Calculated properties

LiTlSe<sub>2</sub> in P-3m1 by r2SCAN meta-GGA → magnetic moment 0.00 μB per formula unit
Y<sub>3</sub>Pt<sub>2</sub>P<sub>2</sub> in R-3m by r²SCAN+rVV10 → magnetic moment per formula unit 0.00 μB
cobalt monocarbide (CoC) in P6<sub>3</sub>/mmc by r²SCAN+rVV10 → net moment 1.07 μB/formula unit
Ni<sub>5</sub>O<sub>8</sub> in R-3m by r²SCAN+U → total spin moment per formula unit 0.00 μB